Calculated properties

With r2SCAN meta-GGA, we obtain for Cr3AsN in I4/mcm a net magnetic moment of 0.21 μB/atom.